DFT results

the TiRh3/AlGaSb2(110) metal-semiconductor junction was studied in r²SCAN, where its interfacial energy equals 0.04 J/m².